Computed values

crystal	symmetry	method	result
Au3Ho	Pmmn	rVV10	volume of the conventional unit cell 164.5 Å³; number of formula units Z 2; volume per atom 20.56 Å³
ZnIr2V	P4/mmm	HSE06	volume of the conventional unit cell (Z = 1) 54.75 Å³
SrCO3	Imm2	rMS-RPBEl	volume of the conventional unit cell (Z = 2) 147.0 Å³
Zn2MgCaSe4	Imm2	r²SCAN	volume of the conventional unit cell 884.0 Å³; number of atoms in the cell 32
Y3AsSb2	Fmmm	PBEsol	volume of the conventional unit cell (24 atoms) 647.7 Å³; volume per atom 26.99 Å³
V2TaGe6	C222	PBEsol	volume of the conventional unit cell 266.5 Å³; number of formula units Z 2
RuPt2O6	P-31m	rVV10	volume of the conventional unit cell (9 atoms) 108.0 Å³; volume per atom 12.00 Å³
Mo3CrAgO8	Cm	PBE+U	volume of the conventional unit cell 333.6 Å³; number of formula units Z 2
Co6TiTa	P-6m2	MACE-MPA-0 (machine-learned potential)	volume of the conventional unit cell 96.58 Å³; number of atoms in the cell 8
KAu5	P6/mmm	MACE-MPA-0 (machine-learned potential)	volume of the conventional unit cell (Z = 1) 133.8 Å³
Ca3Pd4Pb13	Pm-3n	r²SCAN	volume of the conventional unit cell (Z = 2) 1070 Å³; volume per atom 26.74 Å³
Hf2Ag	I4/mmm	LDA	volume of the conventional unit cell 114.9 Å³; number of atoms in the cell 6
PtTi2S4Se2	P3m1	vdW-DF3-opt1	volume of the conventional unit cell (9 atoms) 175.9 Å³
Ni2Fe3Si3	P6_3/mcm	r²SCAN	volume of the conventional unit cell 180.0 Å³; number of atoms in the cell 16; volume per atom 11.25 Å³
TaLiO2	P6_3/mmc	r²SCAN	volume of the conventional unit cell (8 atoms) 75.76 Å³; volume per atom 9.470 Å³
V2NAs	P63/mmc	MS-PBEl	volume of the conventional unit cell (8 atoms) 93.15 Å³; volume per atom 11.64 Å³
V12AuGa3	Pmmm	r²SCAN	volume of the conventional unit cell (16 atoms) 224.2 Å³; volume per atom 14.01 Å³
Li4Ta3NbO12	R3	MACE-MPA-0 (machine-learned potential)	volume of the conventional unit cell (hexagonal axes, 60 atoms) 654.7 Å³; volume per atom 10.91 Å³
CoFeLu2C2	P-4m2	r²SCAN	volume of the conventional unit cell (12 atoms) 174.2 Å³
double perovskite EuBa2SbO6	-	r²SCAN	volume of the conventional unit cell (Z = 4) 617.2 Å³
Bi2In2Au5Co	P3m1	PBEsol	volume of the conventional unit cell (10 atoms) 211.7 Å³
ZnMg2Si2	P2/c	PET-OMAD-S (machine-learned potential)	volume of the conventional unit cell (Z = 2) 185.3 Å³
AlNiCa	Pnma	r²SCAN	volume of the conventional unit cell 222.8 Å³; number of formula units Z 4
La2MgNi2	P4/mbm	r²SCAN	volume of the conventional unit cell 226.5 Å³; number of atoms in the cell 10
NiRuMo2	I4/mmm	BLYP	volume of the conventional unit cell (8 atoms) 117.1 Å³
AgPdSr2N	P4/mmm	mBEEF	volume of the conventional unit cell (5 atoms) 114.7 Å³
Sn3Si5	P-43m	PET-OMAD-S (machine-learned potential)	volume of the conventional unit cell (8 atoms) 199.9 Å³
CaBa3Sb2	Immm	r2SCAN+rVV10	volume of the conventional unit cell 483.1 Å³; number of formula units Z 2
Mn2Pt5Cu	I4/mmm	r²SCAN	volume of the conventional unit cell 233.0 Å³; number of atoms in the cell 16; volume per atom 14.56 Å³
PbAs2O6	P-31m	r²SCAN	volume of the conventional unit cell 114.5 Å³; number of formula units Z 1
Al3PdNi2Hf3	P-62m	r²SCAN	volume of the conventional unit cell 144.9 Å³; number of formula units Z 1; volume per atom 16.10 Å³
Zn4TeS3	I-42m	HSEsol	volume of the conventional unit cell 339.8 Å³; number of formula units Z 2; volume per atom 21.24 Å³